Task: estimate the DFT (r2SCAN) result for NbSb3(PO4)6 (space group R3).
Answer: largest harvesting figure 3.8 GPa